First-principles data

According to r2SCAN with HSE06 band edges, crystalline Zr3Pb on a-ZrO2 (remark: a learned potential made the glass; doubtful) has a hole barrier of 4.172 eV.